Computed values

[PBEsol, quasi-harmonic to first order, at constant pressure, with the electrons' part, if any] Lu2ZnZrO6 (space group Cmc21): constant-pressure heat capacity at 300 K calculated with PBEsol = 201 J/(mol K)
[PBEsol, quasi-harmonic to first order, at constant pressure, with the electrons' part, if any] CuGe2P2 (space group I41/amd): constant-pressure heat capacity at 300 K calculated with PBEsol = 113.0 J/(mol K)
[PBEsol, quasi-harmonic to first order, at constant pressure] ScNiAl2 (space group Cmcm): constant-pressure heat capacity at 300 K calculated with PBEsol = 92.0 J/(mol K)
[PBEsol, quasi-harmonic to first order, at constant pressure, with the electrons' part, if any] rock-salt CaSe (space group Fm-3m): constant-pressure heat capacity at 300 K calculated with PBEsol = 48.6 J/(mol K); vs experiment: heat capacity 11.5 cal/(mol K) (298.15 K)
[PBEsol, quasi-harmonic to first order, at constant pressure] SrLaAlO4 (lanthanum strontium aluminate) (space group I4mm): constant-pressure heat capacity at 300 K calculated with PBEsol = 142.8 J/(mol K)
[PBEsol, quasi-harmonic to first order, at constant pressure, with the electrons' part, if any] Ac4Rh3 (space group I-43d): constant-pressure heat capacity at 300 K calculated with PBEsol = 178.5 J/(mol K)
[PBEsol, quasi-harmonic to first order, at constant pressure] Pd3Tl2S2 (space group R-3m): constant-pressure heat capacity at 300 K calculated with PBEsol = 172.9 J/(mol K)
[PBEsol, quasi-harmonic to first order, at constant pressure, with the electrons' part, if any] Zr3Mo2Al3B (space group P63/mcm): constant-pressure heat capacity at 300 K calculated with PBEsol = 201.6 J/(mol K)